DFT results

Crystal	Space group	Theory	ρλ product along the least favorable axis [×10⁻¹⁶ Ω m²]
HfSb2	Pnnm	r2SCAN	134
monoclinic Ga3 Hf2 Ni1	Cm	r2SCAN	22.0